DFT results

O on N's site in BeCN2 (I-4m2) was studied in r²SCAN with HSE06 band edges, where its zero-phonon energy for hole capture at a centre of charge 0 equals 2.53 eV and its classical NMP hole-capture barrier (initial charge state 0) equals 0.02 eV. Fe substituting for Zn in 6H-zinc sulfide (P63mc, #186) (on the 2b lattice site, (x, y, z) = (1/3, 2/3, 0.83)) was studied in HSE06 hybrid DFT, where its zero-phonon line for electron capture in charge state +1 equals 2.78 eV, its dFC (electron capture, initial charge state +1) equals 0.34 eV, its ⟨ħω⟩ (e⁻ capture, initial q = +1) equals 38 meV and its emission peak energy for radiative electron capture in charge state +1 equals 2.44 eV. Within r²SCAN with HSE06 band edges, N substituting for O in Ba3In2O6 (I4/mmm, #139) (8g (0, 0.5, 0.08)) is found to have a zero-phonon energy for hole capture at a centre of charge -1 of 1.94 eV, a dFC (hole capture, initial charge state -1) of 0.82 eV, an average vibrational quantum for hole capture by a center of charge -1 of 42 meV, a Huang–Rhys factor (lower bound) for hole capture in the -1 charge state of 19.5, a classical NMP hole-capture barrier (initial charge state -1) of 0.38 eV and a PL peak position for radiative hole capture by the -1 charge state of 1.12 eV. Within r²SCAN with HSE06 band edges, N substituting for O in BaSr2GaO4F (I4/mcm, #140) is found to have a zero-phonon line for electron capture in charge state 0 of 3.06 eV, a dFC (electron capture, initial charge state 0) of 0.99 eV, a ⟨ħω⟩ (e⁻ capture, initial q = 0) of 46 meV, a lower bound on the Huang–Rhys factor S for electron capture in charge state 0 of 21.4 and an emission peak energy for radiative electron capture in charge state 0 of 2.07 eV. Within r²SCAN with HSE06 band edges, interstitial Cu in enargite-type copper thiophosphate (remark: further charges may be stable) is found to have a zero-phonon energy for hole capture at a centre of charge -1 of 1.47 eV, a dFC (hole capture, initial charge state -1) of 0.30 eV, an average vibrational quantum for hole capture by a center of charge -1 of 22 meV, a Huang–Rhys factor (lower bound) for hole capture in the -1 charge state of 13.7, a classical NMP hole-capture barrier (initial charge state -1) of 1.14 eV and a PL peak position for radiative hole capture by the -1 charge state of 1.17 eV. Vanadium substituting for Ti in Ruddlesden–Popper Sr3Ti2O7 (I4/mmm, #139) was studied in r²SCAN with HSE06 band edges, where its zero-phonon energy for hole capture at a centre of charge 0 equals 2.28 eV, its dFC (hole capture, initial charge state 0) equals 0.78 eV, its average vibrational quantum for hole capture by a center of charge 0 equals 85 meV and its PL peak position for radiative hole capture by the 0 charge state equals 1.50 eV. A vacancy on the N sublattice in C7H7NO6Sr (P-1, #2) was studied in r²SCAN+rVV10 with HSE06 band edges, where its zero-phonon energy for hole capture at a centre of charge -1 equals 2.89 eV, its dFC (hole capture, initial charge state -1) equals 0.66 eV, its average vibrational quantum for hole capture by a center of charge -1 equals 137 meV, its PL peak position for radiative hole capture by the -1 charge state equals 2.23 eV and its emission linewidth at 300 K for hole capture by the -1 charge state equals 0.72 eV. Within r²SCAN with HSE06 band edges, Ti substituting for Al in hexagonal tungsten bronze-type aluminum fluoride (8d site (0.25, 0.25, 0)) is found to have a zero-phonon energy for hole capture at a centre of charge 0 of 5.22 eV, a dFC (hole capture, initial charge state 0) of 1.66 eV, an average vibrational quantum for hole capture by a center of charge 0 of 82 meV, a Huang–Rhys factor (lower bound) for hole capture in the 0 charge state of 20.3 and a PL peak position for radiative hole capture by the 0 charge state of 3.56 eV. Mg substituting for Y in CsYCdSe3 (Cmcm, #63) was studied in r²SCAN+rVV10 with HSE06 band edges, where its zero-phonon line for electron capture in charge state 0 equals 2.30 eV, its dFC (electron capture, initial charge state 0) equals 0.97 eV, its ⟨ħω⟩ (e⁻ capture, initial q = 0) equals 18 meV, its lower bound on the Huang–Rhys factor S for electron capture in charge state 0 equals 54.4, its configuration-coordinate crossing-point barrier for electron capture by the 0 charge state equals 0.46 eV and its emission peak energy for radiative electron capture in charge state 0 equals 1.33 eV. Within r²SCAN with HSE06 band edges, a vacancy on the Si sublattice in Ga2SiSe (I-42d, #122) (remark: further charges may be stable) is found to have a zero-phonon line for electron capture in charge state -1 of 1.03 eV, a dFC (electron capture, initial charge state -1) of 0.21 eV, a ⟨ħω⟩ (e⁻ capture, initial q = -1) of 22 meV, a lower bound on the Huang–Rhys factor S for electron capture in charge state -1 of 9.6, a configuration-coordinate crossing-point barrier for electron capture by the -1 charge state of 0.77 eV and an emission peak energy for radiative electron capture in charge state -1 of 0.81 eV. S substituting for F in Sn(PF6)F (P1, #1) (on the 1a site, fractional coordinates 0.03, 0.95, 0.43) was studied in r²SCAN+rVV10 with HSE06 band edges (remark: further charges may be stable), where its zero-phonon line for electron capture in charge state 0 equals 3.86 eV, its dFC (electron capture, initial charge state 0) equals 1.60 eV, its ⟨ħω⟩ (e⁻ capture, initial q = 0) equals 51 meV, its lower bound on the Huang–Rhys factor S for electron capture in charge state 0 equals 31.3, its configuration-coordinate crossing-point barrier for electron capture by the 0 charge state equals 0.80 eV and its emission peak energy for radiative electron capture in charge state 0 equals 2.26 eV. F on O's site in Sr2Hf3O8 (C2/m) (site 8j at 0.1 0.22 0.89) was studied in r²SCAN with HSE06 band edges (remark: further charges may be stable), where its zero-phonon energy for hole capture at a centre of charge 0 equals 5.13 eV, its dFC (hole capture, initial charge state 0) equals 1.26 eV, its average vibrational quantum for hole capture by a center of charge 0 equals 58 meV, its Huang–Rhys factor (lower bound) for hole capture in the 0 charge state equals 21.6, its classical NMP hole-capture barrier (initial charge state 0) equals 2.97 eV and its PL peak position for radiative hole capture by the 0 charge state equals 3.87 eV. Zr on Sc's site in K4Er3ScO8 (R-3m) was studied in r²SCAN with HSE06 band edges (remark: further charges may be stable), where its zero-phonon energy for hole capture at a centre of charge 0 equals 4.63 eV, its dFC (hole capture, initial charge state 0) equals 1.10 eV, its average vibrational quantum for hole capture by a center of charge 0 equals 62 meV, its Huang–Rhys factor (lower bound) for hole capture in the 0 charge state equals 17.8, its classical NMP hole-capture barrier (initial charge state 0) equals 2.86 eV and its PL peak position for radiative hole capture by the 0 charge state equals 3.54 eV. Within HSE06 hybrid DFT, the Ni interstitial in hafnium oxide (HfO2) (Pca21, #29) is found to have a zero-phonon line for electron capture in charge state +2 of 3.28 eV, a dFC (electron capture, initial charge state +2) of 1.66 eV, an emission peak energy for radiative electron capture in charge state +2 of 1.62 eV and an emission FWHM at 300 K for electron capture in charge state +2 of 0.79 eV. Within r²SCAN+rVV10 with HSE06 band edges, Pr substituting for Mg in magnesium chloride diammoniate (Mg(NH3)2Cl2) (C2/m, #12) (remark: The perfect crystal gains by a distortion that a defect or a carrier set off in another calculation, so it is probably unstable at 0 K, and these numbers are for the undistorted form) is found to have a zero-phonon energy for hole capture at a centre of charge 0 of 5.08 eV, a dFC (hole capture, initial charge state 0) of 0.78 eV, an average vibrational quantum for hole capture by a center of charge 0 of 63 meV and a PL peak position for radiative hole capture by the 0 charge state of 4.29 eV. Within r²SCAN with HSE06 band edges, a vacancy on the Ba sublattice in B8 barium oxide is found to have a zero-phonon line for electron capture in charge state -1 of 3.09 eV, a dFC (electron capture, initial charge state -1) of 0.64 eV, a ⟨ħω⟩ (e⁻ capture, initial q = -1) of 34 meV, a lower bound on the Huang–Rhys factor S for electron capture in charge state -1 of 18.9, a configuration-coordinate crossing-point barrier for electron capture by the -1 charge state of 2.34 eV and an emission peak energy for radiative electron capture in charge state -1 of 2.45 eV. Within HSE06 hybrid DFT, antisite Nb on the In sublattice in monoclinic indium niobate is found to have a zero-phonon energy for hole capture at a centre of charge +1 of 3.58 eV, a dFC (hole capture, initial charge state +1) of 0.95 eV, an average vibrational quantum for hole capture by a center of charge +1 of 84 meV, a Huang–Rhys factor (lower bound) for hole capture in the +1 charge state of 11.4, a classical NMP hole-capture barrier (initial charge state +1) of 1.82 eV and a PL peak position for radiative hole capture by the +1 charge state of 2.63 eV. Within r²SCAN with HSE06 band edges, Pr substituting for Mg in Mg2SnSiP4 (I-4, #82) (Wyckoff position 2c at (0, 0.5, 0.25)) is found to have a zero-phonon energy for hole capture at a centre of charge 0 of 2.10 eV, a dFC (hole capture, initial charge state 0) of 0.10 eV, a PL peak position for radiative hole capture by the 0 charge state of 2.00 eV and an emission linewidth at 300 K for hole capture by the 0 charge state of 0.17 eV. Within r²SCAN with HSE06 band edges, S on Cd's site in CdZn3S4 (P-43m) is found to have a zero-phonon energy for hole capture at a centre of charge -1 of 1.93 eV, a dFC (hole capture, initial charge state -1) of 1.18 eV, an average vibrational quantum for hole capture by a center of charge -1 of 12 meV, a Huang–Rhys factor (lower bound) for hole capture in the -1 charge state of 97.0, a classical NMP hole-capture barrier (initial charge state -1) of 0.12 eV and a PL peak position for radiative hole capture by the -1 charge state of 0.76 eV. Rh on Si's site in Si2ON2 (Cmc21) was studied in r²SCAN with HSE06 band edges, where its zero-phonon line for electron capture in charge state 0 equals 3.64 eV, its dFC (electron capture, initial charge state 0) equals 0.91 eV, its ⟨ħω⟩ (e⁻ capture, initial q = 0) equals 82 meV, its configuration-coordinate crossing-point barrier for electron capture by the 0 charge state equals 2.06 eV, its emission peak energy for radiative electron capture in charge state 0 equals 2.73 eV and its emission FWHM at 300 K for electron capture in charge state 0 equals 0.67 eV. Within r²SCAN with HSE06 band edges, S on F's site in SrCaF4 (R-3m) (site 6c at 0 0 0.13) (remark: further charges may be stable) is found to have a zero-phonon energy for hole capture at a centre of charge -1 of 4.85 eV, a dFC (hole capture, initial charge state -1) of 1.26 eV, an average vibrational quantum for hole capture by a center of charge -1 of 42 meV, a Huang–Rhys factor (lower bound) for hole capture in the -1 charge state of 30.5 and a PL peak position for radiative hole capture by the -1 charge state of 3.59 eV. Interstitial As in ZnInGaO4 (R3m) was studied in r²SCAN with HSE06 band edges, where its zero-phonon energy for hole capture at a centre of charge +1 equals 2.16 eV, its dFC (hole capture, initial charge state +1) equals 0.87 eV, its average vibrational quantum for hole capture by a center of charge +1 equals 53 meV, its Huang–Rhys factor (lower bound) for hole capture in the +1 charge state equals 16.4, its classical NMP hole-capture barrier (initial charge state +1) equals 0.48 eV and its PL peak position for radiative hole capture by the +1 charge state equals 1.29 eV. N substituting for O in BaMgO2 (P4/nmm, #129) (Wyckoff position 2c at (0.25, 0.25, 0.66)) was studied in r²SCAN with HSE06 band edges, where its zero-phonon energy for hole capture at a centre of charge -1 equals 2.52 eV, its dFC (hole capture, initial charge state -1) equals 0.76 eV, its average vibrational quantum for hole capture by a center of charge -1 equals 42 meV, its Huang–Rhys factor (lower bound) for hole capture in the -1 charge state equals 18.0, its classical NMP hole-capture barrier (initial charge state -1) equals 1.01 eV and its PL peak position for radiative hole capture by the -1 charge state equals 1.76 eV. Within r²SCAN+rVV10 with HSE06 band edges, Nb substituting for Ti in titanium tetrafluoride (TiF4) (Pnma, #62) (Wyckoff position 4c at (0.07, 0.25, 0.14)) (remark: further charges may be stable) is found to have a zero-phonon energy for hole capture at a centre of charge 0 of 5.22 eV, a dFC (hole capture, initial charge state 0) of 0.96 eV, an average vibrational quantum for hole capture by a center of charge 0 of 79 meV, a Huang–Rhys factor (lower bound) for hole capture in the 0 charge state of 12.1 and a PL peak position for radiative hole capture by the 0 charge state of 4.26 eV.